DFT results

PET-OMat-S (machine-learned potential) gives LiAgRuH6 [No. 187] a cell volume of 92.38 Å³ and a number of formula units Z of 1.